Formula & Symmetry & Theory & Theoretical Eg [eV] \\
\hline
monoclinic K2Sc2HfS6 & C2/m & hybrid DFT (HSE06) & 2.6 \\